Cd₆SSe₃Te₂ (#156) / DFT-LDA / unit cell volume (12 atoms) 347.3 Å³
C₆H₈MnO₄ (#15) / r²SCAN+rVV10 / unit cell volume (Z = 4) 713.6 Å³ / volume per atom 9.390 Å³
LiEuF₃ (#194) / r²SCAN+rVV10 / unit cell volume 145.2 Å³ / number of atoms in the cell 10 / volume per atom 14.52 Å³
PbY₄Si₃O₁₃ (#173) / r2SCAN meta-GGA / unit cell volume 528.4 Å³ / number of atoms in the cell 42 / volume per atom 12.58 Å³
B3 beryllium telluride / SevenNet-l3i5+D3(BJ) (machine-learned potential) / unit cell volume (8 atoms) 174.0 Å³
K₂ScCrO₄ (#10) / r²SCAN+U / unit cell volume 102.6 Å³ / number of formula units Z 1
wurtzite aluminium arsenide / GFN1-xTB (tight binding) / unit cell volume (Z = 2) 86.72 Å³
CaMnRhAs₂ (#119) / r2SCAN meta-GGA / unit cell volume 187.2 Å³ / number of atoms in the cell 10
Sn₃Br₂Cl₄ (#38) / optB86b-vdW / unit cell volume 480.8 Å³ / number of formula units Z 2 / volume per atom 26.71 Å³
MgY₂C₂ (#187) / DFT (PBE) / unit cell volume 91.97 Å³ / number of formula units Z 1
TaMoS₂Se₂ (#156) / PBE+D3(BJ) / unit cell volume 115.7 Å³ / number of formula units Z 1
BaTa₄O₆ (#123) / DFT (PBEsol) / unit cell volume (11 atoms) 141.4 Å³
Sc₆Rh₇Al₁₆ (#225) / r2SCAN meta-GGA / unit cell volume (116 atoms) 1861 Å³
Ca₄GeSeS₄ (#12) / r²SCAN+rVV10 / unit cell volume (60 atoms) 1364 Å³
Ti₄PbSn (#187) / SevenNet-0 (machine-learned potential) / unit cell volume 113.4 Å³ / number of atoms in the cell 6 / volume per atom 18.90 Å³
PtRhSI₅ (#2) / r²SCAN+rVV10 / unit cell volume 484.6 Å³ / number of formula units Z 2
MgNiGa₅ (#123) / r2SCAN meta-GGA / unit cell volume (7 atoms) 113.7 Å³
RbNiCl3 (P63/mmc) / DFT (PBEsol) / unit cell volume (Z = 2) 237.9 Å³ / volume per atom 23.79 Å³
Ta2Mo2C3 (I4/mmm) / r2SCAN meta-GGA / unit cell volume (14 atoms) 165.8 Å³ / volume per atom 11.84 Å³
ullmannite-type NiSbSe / r2SCAN meta-GGA / unit cell volume (12 atoms) 227.2 Å³ / volume per atom 18.93 Å³
monoclinic Y2O3 (C2/m) / PET-OMat-S (machine-learned potential) / unit cell volume (30 atoms) 419.0 Å³ / volume per atom 13.97 Å³
PbZnO₂ (#99) / DFT-LDA / unit cell volume (4 atoms) 62.35 Å³
LiCa4Sc3 (Cmmm) / DFT (PBEsol) / unit cell volume 485.2 Å³ / number of formula units Z 2
barium titanium selenide (#99) / HSE06 hybrid DFT / unit cell volume (Z = 1) 129.3 Å³